{"compound": "YNbO2(SeO3)2", "space_group": "Cmce, no. 64", "method": "r2SCAN meta-GGA", "E above hull [meV/atom]": 0.0, "cohesive energy Ec [eV/atom]": 5.33, "mass per unit volume [g cm⁻³]": 4.77}
{"compound": "CuRuO3F", "space_group": "P-1, no. 2", "method": "r2SCAN+U", "E above hull [meV/atom]": 81, "mass per unit volume [g cm⁻³]": 5.48}
{"compound": "magnesium zirconate", "space_group": "R3c, no. 161", "method": "r2SCAN meta-GGA", "E above hull [meV/atom]": 48, "cohesive energy Ec [eV/atom]": 6.57, "mass per unit volume [g cm⁻³]": 4.73}
{"compound": "zinc borate phosphate", "space_group": "Cm, no. 8", "experiment": "density = 4.442 g/cm³ (monoclinic, calculated from X-ray cell)", "method": "r2SCAN meta-GGA", "E above hull [meV/atom]": 5, "cohesive energy Ec [eV/atom]": 4.94, "mass per unit volume [g cm⁻³]": 4.42}
{"compound": "C11H19Cl4N3O2Sn", "space_group": "P-1", "method": "r2SCAN+rVV10", "E above hull [meV/atom]": 178, "cohesive energy Ec [eV/atom]": 4.33, "mass per unit volume [g cm⁻³]": 1.86, "formation energy per atom including spin-orbit coupling [eV/atom]": -0.381}
{"compound": "BaMnBr5", "space_group": "C2/c", "method": "r2SCAN+U+rVV10", "E above hull [meV/atom]": 77, "mass per unit volume [g cm⁻³]": 4.77}
{"compound": "CaMg5P4", "space_group": "P-3m1, no. 164", "method": "r2SCAN meta-GGA", "E above hull [meV/atom]": 21, "cohesive energy Ec [eV/atom]": 3.38, "mass per unit volume [g cm⁻³]": 2.31}
{"compound": "RaRuF6", "space_group": "R-3m, no. 166", "method": "r2SCAN meta-GGA", "E above hull [meV/atom]": 0.0, "cohesive energy Ec [eV/atom]": 4.52, "mass per unit volume [g cm⁻³]": 5.94, "formation energy per atom including spin-orbit coupling [eV/atom]": -2.893}
{"compound": "CsInP2Se7", "space_group": "C2", "method": "r2SCAN+rVV10", "E above hull [meV/atom]": 25, "cohesive energy Ec [eV/atom]": 3.17, "mass per unit volume [g cm⁻³]": 4.38}
{"compound": "CmVO3", "space_group": "Pnma", "method": "r2SCAN+U", "E above hull [meV/atom]": 0.0, "mass per unit volume [g cm⁻³]": 9.72, "net magnetic moment [μB per formula unit]": 5, "formation energy per atom including spin-orbit coupling [eV/atom]": -3.122}
{"compound": "LaAc(AsO4)2", "space_group": "I-4m2, no. 119", "method": "r2SCAN meta-GGA", "E above hull [meV/atom]": 37, "cohesive energy Ec [eV/atom]": 5.58, "mass per unit volume [g cm⁻³]": 5.73, "formation energy per atom including spin-orbit coupling [eV/atom]": -2.589}
{"compound": "MgHg2Br6", "space_group": "C2/m, no. 12", "method": "r2SCAN+rVV10", "E above hull [meV/atom]": 45, "cohesive energy Ec [eV/atom]": 2.24, "mass per unit volume [g cm⁻³]": 5.54, "formation energy per atom including spin-orbit coupling [eV/atom]": -0.882}